GGA-PBEsol run on rhombohedral AuPt(10-10) surface [R-3m, rhombohedral], 6.5 Å film finished: mean distance to the nearest neighbour = 2.725 Å, distance between the film's outermost nuclei = 5.062 Å, shortest distance between two atoms = 2.670 Å
r2SCAN+rVV10 run on orthorhombic RhK2P2 [Cmcm, orthorhombic] finished: magnetic moment = 0.00 μB/atom
r2SCAN+U run on orthorhombic Ni2LiO4 [Imma, orthorhombic] finished: magnetic moment = 0.43 μB/atom
r²SCAN run on monoclinic DyScB2O6 [C2, monoclinic] (remark: 4f moments left out) finished: magnetic moment = 0.00 μB/atom